First-principles data

Task: estimate the r2SCAN result for Fe6Ga5 in C2/m.
Answer: unit cell volume 579.0 Å³, number of atoms in the cell 44 and volume per atom 13.16 Å³